TaW2ReSe8 (space group Pmm2); PBE+D3(BJ); volume of the unit cell 237.5 Å³; number of atoms in the cell 12
F₅V (space group P4/n); HSE06+D3; unit cell volume 177.4 Å³; number of formula units Z 2; volume per atom 14.79 Å³
Ho4BS3 (space group R-3m); DFT-LDA; conventional cell volume (hexagonal axes, 24 atoms) 456.0 Å³; volume per atom 19.00 Å³
C₂In₂WZr₃ (space group P3m1); HSE06 hybrid DFT; unit cell volume 136.6 Å³; number of formula units Z 1; volume per atom 17.08 Å³
alpha-GeTe (space group R3m); DFT (PBEsol); volume of the conventional unit cell (hexagonal axes) 156.9 Å³; number of atoms in the cell 6
AgIn₂N₄P (space group Pmn2₁); r2SCAN meta-GGA; volume of the conventional unit cell 211.7 Å³; number of atoms in the cell 16
Ca₅Mg₂Ni₂ (space group Cmce); r2SCAN meta-GGA; conventional cell volume (36 atoms) 1016 Å³
Al₄Cs₂O₇ (space group C2); r2SCAN meta-GGA; cell volume 823.7 Å³; number of atoms in the cell 52; volume per atom 15.84 Å³
C3H3IO2 (space group Cmce); r²SCAN+rVV10; volume of the conventional unit cell 939.6 Å³; number of atoms in the cell 72
O₂Ti (space group Pnma); r²SCAN+D3(BJ)-ATM; cell volume V (12 atoms) 116.1 Å³
InGaScAlO6 (space group R3); DFT (PBE); conventional cell volume (hexagonal axes, 30 atoms) 324.2 Å³
Ge₈MoSi₈Sn₁₅ (space group C2); r2SCAN meta-GGA; unit-cell volume (64 atoms) 1772 Å³
Cu7O3 (space group C2/m); r2SCAN meta-GGA; unit cell volume (Z = 16) 2011 Å³
CsTe₄Y₃ (space group R3̄m); DFT (PBEsol); volume of the unit cell (hexagonal axes, 24 atoms) 782.2 Å³
CsH₃Sr (space group Pm3̄m); SCAN; cell volume (5 atoms) 112.8 Å³
Ba₂FInO₃ (space group P4/nmm); r2SCAN meta-GGA; unit cell volume 243.0 Å³; number of atoms in the cell 14
Nowotny–Juza LiPZn; revPBE; volume of the conventional unit cell 195.8 Å³; number of formula units Z 4
Bi₂OS₂ (space group P4/nmm); vdW-DF-cx; unit cell volume (Z = 2) 215.7 Å³
Fe5Pt (space group Cmmm); PET-OMat-S (machine-learned potential); unit cell volume (12 atoms) 151.0 Å³; volume per atom 12.59 Å³
InSeSn (space group R3̄m); optPBE-vdW; unit cell volume (hexagonal axes) 608.4 Å³; number of atoms in the cell 18
ScBrCl (space group P63mc); r²SCAN+rVV10; volume of the unit cell (6 atoms) 144.2 Å³
BiSbSe₄ (space group P1̄); r²SCAN+D3(BJ); unit cell volume 345.6 Å³; number of atoms in the cell 12
Ir₃Mo (space group P6̄m2); DFT (PBEsol); volume of the unit cell 57.18 Å³; number of atoms in the cell 4
L12 AuPd₃; DFT (PBEsol); volume of the conventional unit cell 60.47 Å³; number of formula units Z 1
CrO₆Ta₂ (space group P4₂/mnm); r2SCAN meta-GGA; conventional cell volume (18 atoms) 200.7 Å³
Mg₃N₃Sc (space group P3̄1m); r2SCAN meta-GGA; unit cell volume 171.2 Å³; number of formula units Z 2
MgPt2Ga (space group P4/mmm); N12-SX; volume of the unit cell (4 atoms) 59.65 Å³
Li₃NaO₄ (space group Cm); DFT (PBEsol); unit-cell volume 163.1 Å³; number of formula units Z 2
Al₄As₃CdSbSe (space group Pm); DFT (PBEsol); conventional cell volume (20 atoms) 500.6 Å³
PbSi₅Sn₂ (space group Cmm2); PET-OMat-S (machine-learned potential); unit cell volume (Z = 2) 419.4 Å³
PbSi4C4Sn (space group P3m1); DFT (PBE); volume of the conventional unit cell 151.3 Å³; number of formula units Z 1
CCdN₂ (space group R3̄m); r2SCAN meta-GGA; volume of the conventional unit cell (hexagonal axes, 12 atoms) 158.5 Å³; volume per atom 13.21 Å³